r2SCAN meta-GGA gives TiWB (titanium tungsten boride) (space group Cmcm) an energy of adsorption of H2O (r²SCAN meta-GGA) of -0.90 eV, an energy of adsorption of NH3 (r²SCAN meta-GGA) of -1.19 eV and a H2O adsorption energy minus NH3 adsorption energy with the r2SCAN meta-GGA functional of 0.296 eV.
r2SCAN meta-GGA predicts that Cu9Ag intermetallic (space group C2/m) (slab: large) has an energy of adsorption of H2O (r²SCAN meta-GGA) of -0.48 eV, an energy of adsorption of NH3 (r²SCAN meta-GGA) of -0.76 eV and a H2O adsorption energy minus NH3 adsorption energy with the r2SCAN meta-GGA functional of 0.277 eV.